BaMg3GeN4 (space group Cm)
functional: r2SCAN
average vibrational frequency of the barium atoms: 103 cm⁻¹
average vibrational frequency of the magnesium atoms: 332 cm⁻¹
average vibrational frequency of the germanium atoms: 246 cm⁻¹
average vibrational frequency of the nitrogen atoms: 475 cm⁻¹

trigonal Ge2Te3 (space group P-31m)
functional: r2SCAN+rVV10
average vibrational frequency of the germanium atoms: 145 cm⁻¹
average vibrational frequency of the tellurium atoms: 93 cm⁻¹

MgAl2S4 (space group Fd-3m)
functional: r2SCAN
average vibrational frequency of the magnesium atoms: 275 cm⁻¹
average vibrational frequency of the aluminum atoms: 276 cm⁻¹
average vibrational frequency of the sulfur atoms: 265 cm⁻¹

monoclinic CsPaOS2 (space group P2_1/m)
functional: r2SCAN+rVV10
average vibrational frequency of the cesium atoms: 62 cm⁻¹
average vibrational frequency of the protactinium atoms: 116 cm⁻¹
average vibrational frequency of the oxygen atoms: 364 cm⁻¹
average vibrational frequency of the sulfur atoms: 210 cm⁻¹

SrAgTeF (space group P4/nmm)
functional: r2SCAN
average vibrational frequency of the silver atoms: 68 cm⁻¹
average vibrational frequency of the strontium atoms: 116 cm⁻¹
average vibrational frequency of the tellurium atoms: 99 cm⁻¹
average vibrational frequency of the fluorine atoms: 228 cm⁻¹

tetragonal GaSbO4 (space group I4_1md)
functional: r2SCAN
average vibrational frequency of the gallium atoms: 233 cm⁻¹
average vibrational frequency of the antimony atoms: 245 cm⁻¹
average vibrational frequency of the oxygen atoms: 492 cm⁻¹

monoclinic CrPSe4 (space group C2/m)
functional: r2SCAN+rVV10
average vibrational frequency of the chromium atoms: 225 cm⁻¹
average vibrational frequency of the phosphorus atoms: 363 cm⁻¹
average vibrational frequency of the selenium atoms: 146 cm⁻¹

orthorhombic La2ZnS4 (space group Pnma)
functional: r2SCAN+rVV10
average vibrational frequency of the lanthanum atoms: 105 cm⁻¹
average vibrational frequency of the zinc atoms: 142 cm⁻¹
average vibrational frequency of the sulfur atoms: 218 cm⁻¹